DFT results

Task: estimate the PET-MAD-S 1.6+D3(BJ) (machine-learned potential) result for Au2BrI (P-421m, tetragonal).
Answer: lowest zone-center optical phonon frequency (negative if imaginary) 21.58 cm-1

Q: What does r²SCAN with the coupling to phonons give for delta′-dititanium nitride?
A: The linear specific heat coefficient γ_el (r2SCAN, incl. any SOC correction) is 3.90 mJ/(mol K²).

Task: estimate the DFT-PBEsol result for Ge4S5O3 (P1, triclinic).
Answer: mean atomic volume 20.4 A^3/atom

Task: estimate the DFT-r2SCAN result for YScTe2SeS(001) (P1, triclinic).
Answer: surface energy σ 0.29 J/m²